- Li$_{3}$Pb$_{2}$NpS$_{6}$ (space group C2/m): DFT-r2SCAN calculated energy gap 0.8 eV
- Na$_{2}$CrO$_{4}$ (space group R$\bar{3}$), +1% biaxial strain in the (0001) plane: DFT-HSE06 calculated energy gap 4.4 eV
- Ti$_{5}$S$_{8}$ (space group C2/m): DFT-HSE06 calculated energy gap 0.2 eV
- NiGa$_{15}$Si$_{8}$Te$_{8}$ (space group C2): r2SCANh calculated energy gap 0.0 eV
- Y4Si2C (space group C2/m): DFT-HSE06 calculated energy gap 0.0 eV
- CuF3 (space group R-3c), +2.4% biaxial strain in the (10-10) plane, other dimensions held: DFT-r2SCAN calculated energy gap 0.0 eV
- Na2BiNpSe4 (space group P2/m): DFT-HSE06 calculated energy gap 1.6 eV
- In$_{2}$GaAlN$_{4}$ (space group Pm): PBEsol+SOC calculated energy gap 0.5 eV